r2SCAN and r2SCAN+rVV10 run on RbAlN4H8 (#85) finished: high-frequency dielectric constant = 2.71, ionic dielectric constant = 4.23, optical refractive index = 1.65, birefringence magnitude = 0.031, below-gap reflectance = 0.060, electronic polarizability = 11.5 Å³ per formula unit
r2SCAN run on RhZnF5 (#15), (11-1) surface, terminated by a half layer of Rh, with F beneath finished: theoretical surface bandgap E_g = 0.25 eV
r2SCAN run on RhNi4Y2Ge3 (#115) finished: L* = 79, a* = 1, CIE 1976 b* coordinate = 7, C* value in CIELAB color space = 7
r2SCAN run on AlNiSi (#62) finished: density of states at the Fermi energy = 0.30 per eV per atom